formula & space group & functional & result \\
\hline
tetragonal W2IrRh & I4/mmm, tetragonal & MACE-MPA-0 (machine-learned potential) & cell volume V 120.0 Å³; number of formula units Z 2; volume per atom 15.00 Å³ \\
cubic Ni3Sn & Fm-3m, cubic & revPBE & cell volume V (Z = 4) 213.5 Å³; volume per atom 13.35 Å³ \\
tetragonal AgNaO & P4/mmm, tetragonal & PBE & cell volume V (3 atoms) 48.82 Å³ \\
rhombohedral GeTe & - & PBE & cell volume V (hexagonal axes, Z = 3) 167.2 Å³ \\
hexagonal Hf2CSe & P63/mmc, hexagonal & PBEsol & cell volume V 123.3 Å³; number of atoms in the cell 8 \\
α-Pb3V2O8 & C2 & PBE & cell volume V (Z = 2) 420.9 Å³; volume per atom 16.19 Å³ \\
β-LiRhO2 & - & PET-MAD-S 1.6 (machine-learned potential) & cell volume V (64 atoms) 606.8 Å³ \\
triclinic CuPO3F & P-1, triclinic & HSE06+D3 & cell volume V 464.4 Å³; number of formula units Z 6; volume per atom 12.90 Å³ \\
trigonal AlIn2B3P3Sb3 & P31m, trigonal & HSE06 & cell volume V 249.5 Å³; number of atoms in the cell 12 \\
hexagonal RbCl & P63/mmc, hexagonal & MACE-MPA-0+D3(BJ) (machine-learned potential) & cell volume V 177.6 Å³; number of formula units Z 2 \\
Os3Al4Ge2 & P4/mmm & r²SCAN & cell volume V (9 atoms) 133.4 Å³; volume per atom 14.82 Å³ \\
cubic BaSrCd2 & Fm-3m, cubic & PBE+D3 & cell volume V 571.1 Å³; number of atoms in the cell 16 \\
orthorhombic Ag3NbS2Se2 & Cmm2, orthorhombic & vdW-DF3-opt1 & cell volume V (Z = 2) 433.2 Å³ \\
WAl & P4/mmm & MACE-MPA-0 (machine-learned potential) & cell volume V (Z = 1) 30.77 Å³ \\
tetragonal Ca2PdHgO4 & P4/mmm, tetragonal & LDA & cell volume V (Z = 1) 123.3 Å³ \\
VRu3Si2 & P4/nmm & r²SCAN & cell volume V (Z = 2) 152.0 Å³ \\
orthorhombic LiNi2As2 & Fmmm, orthorhombic & SOGGA11 & cell volume V (20 atoms) 310.8 Å³ \\
monoclinic Co2Pt3Ni & C2/m, monoclinic & EAM (force field) & cell volume V 153.9 Å³; number of formula units Z 2; volume per atom 12.83 Å³ \\
MoCr22C6 & Fm-3m & r²SCAN & cell volume V 1231 Å³; number of formula units Z 4 \\
tetragonal BaNbNO2 & P4mm, tetragonal & MACE-MPA-0 (machine-learned potential) & cell volume V 74.47 Å³; number of atoms in the cell 5; volume per atom 14.89 Å³ \\
triclinic In2SiS5 & P-1, triclinic & r²SCAN+rVV10 & cell volume V 745.9 Å³; number of formula units Z 4; volume per atom 23.31 Å³ \\
cubic PdAu & Fd-3m, cubic & r²SCAN & cell volume V 519.9 Å³; number of atoms in the cell 32 \\
cubic Al3InSb4 & P-43m, cubic & PBE+D3 & cell volume V 250.7 Å³; number of formula units Z 1; volume per atom 31.33 Å³ \\
rock-salt CdS & Fm-3m, cubic & PET-OMat-S (machine-learned potential) & cell volume V (8 atoms) 166.8 Å³; volume per atom 20.85 Å³ \\
monoclinic BaSr5SSe3Te2 & Cm, monoclinic & PET-MAD-S 1.6 (machine-learned potential) & cell volume V 798.9 Å³; number of formula units Z 2 \\
cubic ZnZr3O & Pm-3m, cubic & BEEF-vdW & cell volume V (Z = 1) 87.95 Å³ \\
tetragonal ZrNi4P2 & P42/mnm, tetragonal & r²SCAN & cell volume V 168.6 Å³; number of formula units Z 2 \\
cubic ScGe2TaO6 & Fm-3m, cubic & MACE-MPA-0 (machine-learned potential) & cell volume V 530.4 Å³; number of atoms in the cell 40 \\
orthorhombic YGa2N3 & Immm, orthorhombic & MACE-MPA-0 (machine-learned potential) & cell volume V 139.2 Å³; number of formula units Z 2 \\
monoclinic KGdCuO3 & C2/m, monoclinic & r²SCAN & cell volume V (24 atoms) 344.9 Å³; volume per atom 14.37 Å³ \\
ilmenite CdSnO3 & - & r²SCAN & cell volume V (hexagonal axes) 393.3 Å³; number of atoms in the cell 30 \\
trigonal Hf6CN & P312, trigonal & PBEsol & cell volume V (8 atoms) 138.3 Å³ \\